| compound | space group | method | result |
|---|---|---|---|
| Au₄Ag | #2 | EAM (force field) | cell volume (5 atoms) 84.37 Å³ |
| ordered Ta₀.₈Nb₀.₂C | #139 | PET-OMAD-S (machine-learned potential) | cell volume (20 atoms) 219.1 Å³ |
| Mg₁₅PtHf₈O₃₂ | #1 | r2SCAN | cell volume (Z = 1) 714.6 Å³ |
| Ti₃Co₈Al | #47 | SevenNet-0 (machine-learned potential) | cell volume 142.3 Å³; number of atoms in the cell 12 |
| YLuV₂Se₈ | #82 | PBEsol | cell volume (24 atoms) 571.9 Å³; volume per atom 23.83 Å³ |
| zincblende zinc(II) selenide | - | PBEsol | cell volume (8 atoms) 179.3 Å³ |
| Sn₂S₃Se | #12 | PET-MAD-S 1.6+D3(BJ) (machine-learned potential) | cell volume 571.3 Å³; number of formula units Z 4; volume per atom 23.81 Å³ |
| moganite (silicon dioxide) | - | PBEsol | cell volume (Z = 12) 468.8 Å³; volume per atom 13.02 Å³ |
| TiIn | #166 | PET-MAD-S 1.6 (machine-learned potential) | cell volume (hexagonal axes) 118.1 Å³; number of atoms in the cell 6 |
| ordered LiMg₀.₅Zn₀.₅Sb | #115 | PET-OMat-S (machine-learned potential) | cell volume (6 atoms) 140.1 Å³; volume per atom 23.35 Å³ |
| Na2ZnGeO4 | I-4 | r2SCAN+rVV10 | cell volume 204.0 Å³; number of atoms in the cell 16; volume per atom 12.75 Å³ |
| La₆CoIr₂ | #14 | r2SCAN | cell volume (Z = 2) 540.5 Å³; volume per atom 30.03 Å³ |
| ordered In₀.₅Al₀.₅N | #33 | HSE06 | cell volume (16 atoms) 202.2 Å³ |
| B1 americium monophosphide | - | PBEsol | cell volume 178.6 Å³; number of atoms in the cell 8; volume per atom 22.33 Å³ |
| Y₇Al₂₄WO₄₈ | #5 | r2SCAN | cell volume 1702 Å³; number of atoms in the cell 160; volume per atom 10.64 Å³ |
| PbCd₅Te₃S₃ | #1 | PET-OMAD-S (machine-learned potential) | cell volume (12 atoms) 362.7 Å³; volume per atom 30.23 Å³ |
| Pb₂HgZn₃O₆ | #156 | HSE06 | cell volume 187.0 Å³; number of formula units Z 1 |
| PbF2 | P63mc | r2SCANh | cell volume 100.4 Å³; number of formula units Z 2 |
| Mg₃ZnO₄ | #139 | PBE+D3(BJ) | cell volume 235.2 Å³; number of formula units Z 2 |
| FrLi₃S₂ | #164 | HSE06 | cell volume 204.2 Å³; number of formula units Z 1 |
| Sr₂PtI | #11 | r2SCAN+rVV10 | cell volume 257.1 Å³; number of atoms in the cell 8; volume per atom 32.14 Å³ |
| Sc₅GaN₆ | #164 | MACE-MPA-0 (machine-learned potential) | cell volume 134.0 Å³; number of atoms in the cell 12 |
| Pb3STe2 | Immm | PET-OMat-S (machine-learned potential) | cell volume 391.1 Å³; number of atoms in the cell 12 |
| PtGa₂SiS₆ | #14 | r2SCAN+rVV10 | cell volume 828.8 Å³; number of formula units Z 4; volume per atom 20.72 Å³ |
| InGeO₃ | #162 | r2SCAN | cell volume 145.9 Å³; number of atoms in the cell 10 |
| B₂NP | #160 | PET-OMAD-S (machine-learned potential) | cell volume (hexagonal axes) 104.1 Å³; number of formula units Z 3 |
| Mg₂PbF₆ | #162 | r2SCAN | cell volume (9 atoms) 124.5 Å³ |
| spinel zinc cobaltite | - | revPBE+D3 | cell volume (56 atoms) 533.7 Å³ |
| PdSe₂ (palladium diselenide) | #194 | rVV10 | cell volume (Z = 2) 131.3 Å³; volume per atom 21.88 Å³ |
| Ta₅Ge₃ | #140 | r2SCAN | cell volume 528.0 Å³; number of atoms in the cell 32; volume per atom 16.50 Å³ |
| BaCd₂CTe | #156 | PBE | cell volume 132.3 Å³; number of formula units Z 1; volume per atom 26.47 Å³ |
| VMoCu₂Al₂ | #99 | r2SCAN | cell volume (6 atoms) 81.94 Å³ |